Simulation summary

Formula  Symmetry  Method  Result
BaSn3S4  Pm  r²SCAN  cell volume V (8 atoms) 216.5 Å³
half-Heusler LiCdP  -  LAK  cell volume V 237.6 Å³; number of atoms in the cell 12
cadmium tin diarsenide  P-4m2, no. 115  PBEsol  cell volume V (Z = 1) 112.1 Å³
CaAuB  P-6m2  r²SCAN+rVV10  cell volume V (3 atoms) 54.02 Å³
YInGa2O6  R3  LDA  cell volume V (hexagonal axes) 329.2 Å³; number of formula units Z 3
LiMgPtSn  F-43m  r²SCAN  cell volume V 268.1 Å³; number of formula units Z 4; volume per atom 16.76 Å³
rock salt columbium carbide  -  PBE  cell volume V 90.06 Å³; number of atoms in the cell 8
In5N2P3  Cm, no. 8  PBEsol  cell volume V 417.2 Å³; number of atoms in the cell 20; volume per atom 20.86 Å³